Ni3Pt7 in C2/m, spin-unpolarized by BEEF-vdW (remark: doubtful: it includes the strain energy of another functional's geometry) → energy relative to the ferromagnetic start 68.95 meV per Ni atom